Computed values

Compound  Space group  Theory  Result
Li₃CmBi₂  P3̄m1, trigonal  DFT (r2SCAN)  resistivity–mean free path product along the worst axis 343 ×10⁻¹⁶ Ω m²; transport spin polarization P_t 100 %
Ba₂Ir₃PtSb₄  P4̄m2, tetragonal  DFT (r2SCAN)  resistivity–mean free path product along the worst axis 69.1 ×10⁻¹⁶ Ω m²
Sc8O2N  P-3m1  DFT (r2SCAN)  resistivity–mean free path product along the worst axis 101 ×10⁻¹⁶ Ω m²
La₄IrSe₂S  P2/m, monoclinic  r2SCAN+rVV10  resistivity–mean free path product along the worst axis 37.3 ×10⁻¹⁶ Ω m²
MnAsSe  P2₁/c, monoclinic  DFT (r2SCAN)  resistivity–mean free path product along the worst axis 52.2 ×10⁻¹⁶ Ω m²; transport spin polarization P_t 100 %
Ba₂MgPd₄Ga₃  P4̄m2, tetragonal  DFT (r2SCAN)  resistivity–mean free path product along the worst axis 22.4 ×10⁻¹⁶ Ω m²
TiInBi  Fddd, orthorhombic  DFT (r2SCAN)  resistivity–mean free path product along the worst axis 37.3 ×10⁻¹⁶ Ω m²
BaZn₃Ga₄  P4/mmm, tetragonal  DFT (r2SCAN)  resistivity–mean free path product along the worst axis 38.0 ×10⁻¹⁶ Ω m²